Calculated properties

Cl2 Hg1 Sb2 Se2 (C2/m, no. 12) by r2SCAN+rVV10 → calculated least direct gap 0.95 eV, calculated band gap with spin-orbit coupling 0.84 eV
rock-salt titanium(II) oxide, (211) face by DFT (r2SCAN) → surface energy 0.89 J/m²
Al1 Co2 Ga1 Mn2 Pd2 (P-4m2, no. 115) by r2SCAN+rVV10 → volume 13.1 Å³ per atom
Sr2Sn(Se4)(OH)6·6H2O (P-1) by HSE06 + SOC → undoped Seebeck coefficient (best conducting, 900 K) -825 μV/K, undoped Seebeck coefficient (second, 900 K) 60 μV/K, undoped Seebeck coefficient (third, 900 K) 939 μV/K
Al1 Cs1 K2 O3 (C2/m, no. 12) by DFT (r2SCAN) → shear modulus 16 GPa, Young's modulus 44 GPa
Fe2 Li1 N3 Sr2 (C2/c, no. 15) by r2SCAN shifted to the HSE06 gap → refractive index at long wavelengths 2.79, electronic permittivity 7.76, refractive index at 589 nm 3.28, birefringence at long wavelengths 0.528, birefringence at 589 nm 1.012, onset of direct absorption at 1 per μm 1.69 eV
Ba1 Co4 La8 (I4/m, no. 87) by DFT (r2SCAN) → colour CIELAB (L*) 80, colour CIELAB (a*) 1, colour CIELAB (b*) 0.00, colour CIELAB (C*) 1
Ca1 Hf1 S6 Sc2 (R3, no. 146) by DFT (r2SCAN) → hole Frohlich coupling 1.39, hole polaron binding 62 meV, mean longitudinal polar phonon 44 meV
Nd1 Pd2 Si1 (Pnma, no. 62) by DFT (r2SCAN) → elastic constant (C11) 170 GPa, elastic constant (C12) 101 GPa, elastic constant (C13) 95.2 GPa, elastic constant (C22) 213 GPa, elastic constant (C23) 90.7 GPa, elastic constant (C33) 172 GPa
Rh12Ti3Al (Fmm2) by DFT (PBEsol) → formation energy -0.52 eV per atom
B2 Fe5 Hf2 W1 (P4/mbm, no. 127) by DFT (r2SCAN) → largest spin moment within a sphere 0.43 μB, mean spin splitting in the top 1 eV of filled states 0.012 eV, mean spin splitting in the bottom 1 eV of empty states 0.016 eV, largest spin polarisation of a current 7 %
brownmillerite-type Ca<sub>2</sub>MnAlO<sub>5</sub>, neutral Vac<sub>Ca</sub> defect, Ca-rich by r2SCAN+U → unrelaxed formation energy 8.52 eV, change of net moment -2 μB
PbB<sub>4</sub>O<sub>7</sub> (lead tetraborate) (Pmn2<sub>1</sub>, no. 31), Vac<sub>Pb</sub> defect, in the growth limit that most favours this defect by r2SCAN with HSE06 band edges → formation energy with Fermi level at valence band top (charge +2) 3.14 eV, formation energy with Fermi level at valence band top (charge -1) 3.85 eV, formation energy with Fermi level at valence band top (charge -2) 5.09 eV
In1 Se3 Y1 (P3m1, no. 156) by hybrid DFT (HSE06) → calculated least direct gap 1.45 eV, calculated band gap with spin-orbit coupling 1.30 eV, calculated least direct gap with spin-orbit coupling 1.30 eV
Ir3 Mg3 Si8 (F-43m, no. 216) by DFT (r2SCAN) → interband ε2 (3 eV) 14, interband ε2 (5 eV) 12
α-BaZn<sub>2</sub>As<sub>2</sub>, La<sub>Ba</sub> defect by r2SCAN with HSE06 band edges (remark: further charges may be stable) → transition level above valence band (+1/0) 0.77 eV, transition level below conduction band (+1/0) 0.01 eV
Co3 Pd12 Sc1 Ti4 (R3m, no. 160), u: 6.5, double counting: fixed, bands: pbesol, kelvin: 600 by PBEsol+DMFT at 600 K with U = 6.5 eV and a fixed double counting → magnetic ions' share of the states at the poorer edge of the gap by DMFT, taken as 0 if there is no gap or a wide band sets it 0.00 %
La2AuIn2 (C2/m) by DFT (r2SCAN) → states at Fermi level with spin-orbit coupling 0.72 per eV per atom
Ta3Ag2 (I4/mmm), on the lattice of Ta3Cu2 by hybrid DFT (HSE06) → calculated band gap 0.00 eV
Ga1 In2 Ir2 (Ibam, no. 72) by DFT (r2SCAN) → quadrupole coupling size (Ga) 52.0 MHz, highest NQR line (Ga) 28.7 MHz
SrMg11Ag (C2/m) by DFT (r2SCAN) → states at the Fermi level 0.48 per eV per atom
Cu7Al6 (R-3m) by PET-OMat-S (machine-learned potential) → bulk modulus 114 GPa
LaYO<sub>3</sub> (lanthanum yttriate) (P2<sub>1</sub>/m, no. 11), at T = 300 K by DFT (r2SCAN) → lattice thermal conductivity (a) 4.4 W/(m K), lattice thermal conductivity (b) 7.3 W/(m K), lattice thermal conductivity (c) 5.9 W/(m K)
H6 K2 Li1 N3 (P4<sub>2</sub>/m, no. 84) by hybrid DFT (HSE06) → calculated least direct gap 3.71 eV, calculated band gap with spin-orbit coupling 3.62 eV
germanium-I, Vac<sub>Ge</sub>–In<sub>Ge</sub> by hybrid DFT (HSE06) → transition level above valence band (0/-1) 0.13 eV, transition level below conduction band (0/-1) 0.61 eV, transition level above valence band (-1/-2) 0.37 eV, transition level below conduction band (-1/-2) 0.38 eV, transition level above valence band (-2/-3) 0.58 eV, transition level below conduction band (-2/-3) 0.17 eV
S3 Si1 Tl2 (P-1, no. 2), Tl<sub>S</sub> defect, Wyck. 2i, x/a = 0.13, y/b = 0.51, z/c = 0.23 by hybrid DFT (HSE06) (remark: further charges may be stable) → transition level above valence band (+3/+1) 0.80 eV, transition level below conduction band (+3/+1) 1.84 eV, transition level above valence band (+1/0) 1.94 eV, transition level below conduction band (+1/0) 0.70 eV, transition level above valence band (0/-1) 2.04 eV, transition level below conduction band (0/-1) 0.60 eV
Al1 In1 Sb2 (P-4m2, no. 115), temperature: 300, grain: 20 by Boltzmann equation in PET-MAD, on a structure that the potential relaxed and DFT didn't → mean lattice thermal conductivity in grains of 20 nm at 300 K by the Boltzmann equation in a learned potential 2.48 W/(m K)
ScAlN<sub>2</sub>(010) [wurtzite (10-10)] with a HfO<sub>2</sub>(001) [Pbca] overlayer by r2SCAN+rVV10 → work of separation 2.24 J/m², shortest distance across 2.02 Å, interface dipole 2.05 eV
CdZn4Te4Se (Imm2) by r2SCAN+rVV10 → vibrational free energy (50 K) 22 meV/atom, vibrational free energy (100 K) 16 meV/atom, vibrational free energy (200 K) -10 meV/atom, vibrational free energy (298 K) -47 meV/atom, vibrational free energy (600 K) -206 meV/atom, vibrational free energy (1000 K) -477 meV/atom
Ca1 Cu1 F6 (R-3, no. 148), +1.6% (0001) biaxial strain, out-of-plane dimension fixed by DFT (PBEsol) → spin polarisation near the Fermi level 99.98 %, largest spin moment on one atom 0.518 μB, energy relative to the unstrained cell 0.713 meV/atom, mean in-plane stress, positive in tension 0.473 GPa
Cd4HgSeTe4 (P1) by Stillinger-Weber (force field) → volume 32.6 Å³ per atom
a-Te-Se-Ge (36 at.% Se and 14 at.% Ge, balance Te) by r2SCAN+rVV10 (remark: a learned potential made the glass; the alloy has partly unmixed) → density 5.05 g/cm³